We ran r²SCAN+D3(BJ) on C18H14N2O2Te2 [P21/c] and found that its cell volume is 806.0 Å³ and its number of formula units Z is 2.
We ran AM05 on cubic copper(I) telluride and found that its unit cell volume (12 atoms) is 228.0 Å³.